DFT results

At the r2SCAN+U level, calcium neptunate [C2/m, #12] shows a sizes of spin moments (with spin-orbit coupling, Np) of 0.90 μB and a net spin moment (with spin-orbit coupling) of 0.93 μB per formula unit.

According to r2SCAN+rVV10, CsPu2Cl8 [P4/mmm, #123] has a sizes of spin moments (with spin-orbit coupling, Pu) of 4.22 μB and a net spin moment (with spin-orbit coupling) of 8.69 μB per formula unit.

According to r²SCAN, TiSnSe2 [P63/mmc] has a sizes of spin moments (with spin-orbit coupling, Ti) of 0.54 μB and a net spin moment (with spin-orbit coupling) of 0.71 μB per formula unit.

At the r2SCAN+U level, Cs2PuB2O7 [C2/c, #15] shows a sizes of spin moments (with spin-orbit coupling, Pu) of 1.60 μB and a net spin moment (with spin-orbit coupling) of 1.89 μB per formula unit.

According to r2SCAN+rVV10, CoFeTe4 [P2/m, #10] has a sizes of spin moments (with spin-orbit coupling, Fe) of 2.39 μB.

At the r2SCAN+U level, FrMnF4·2H2O [C2/c, #15] shows a sizes of spin moments (with spin-orbit coupling, Mn) of 3.29 μB and a net spin moment (with spin-orbit coupling) of 4.00 μB per formula unit.

At the r²SCAN level, Co6RhPt [P-6m2, #187] shows a sizes of spin moments (with spin-orbit coupling, Co) of 2.03 μB, a sizes of spin moments (with spin-orbit coupling, Rh) of 0.79 μB, a sizes of spin moments (with spin-orbit coupling, Pt) of 0.38 μB and a net spin moment (with spin-orbit coupling) of 12.44 μB per formula unit.

According to r²SCAN, CaBi4Cu3O12 [Im-3] has a sizes of spin moments (with spin-orbit coupling, Cu) of 0.51 μB.

At the r2SCAN+rVV10 level, K2AgYbCl6 [R-3m, #166] shows a sizes of spin moments (with spin-orbit coupling, Yb) of 0.70 μB.

At the r2SCAN+U level, CoHfF6 [R-3m] shows a sizes of spin moments (with spin-orbit coupling, Co) of 2.66 μB.

At the r2SCAN+U level, PbCoPuO6 [P-31c, #163] shows a sizes of spin moments (with spin-orbit coupling, Pu) of 1.19 μB.

At the r²SCAN level, V3WMn2 [P4/mmm, #123] shows a sizes of spin moments (with spin-orbit coupling, Mn) of 2.74 μB.

According to r2SCAN+U, CeInGa2I6 [R3, #146] has a sizes of spin moments (with spin-orbit coupling, Ce) of 1.02 μB and a net spin moment (with spin-orbit coupling) of 0.99 μB per formula unit.

At the r²SCAN level, Li3CuNp2S6 [C2/m, #12] shows a sizes of spin moments (with spin-orbit coupling, Np) of 2.76 μB.

At the r²SCAN level, Hf6MnCo5 [Cmmm, #65] shows a sizes of spin moments (with spin-orbit coupling, Hf) of 0.17 μB, a sizes of spin moments (with spin-orbit coupling, Mn) of 0.29 μB, a sizes of spin moments (with spin-orbit coupling, Co) of 1.34 μB and a net spin moment (with spin-orbit coupling) of 4.30 μB per formula unit.

At the r2SCAN+U level, NaIn2NpBr6 [R3, #146] shows a sizes of spin moments (with spin-orbit coupling, Np) of 3.64 μB and a net spin moment (with spin-orbit coupling) of 3.88 μB per formula unit.

According to r2SCAN+U, CrSbF4 [Pmn21, #31] has a sizes of spin moments (with spin-orbit coupling, Cr) of 2.74 μB.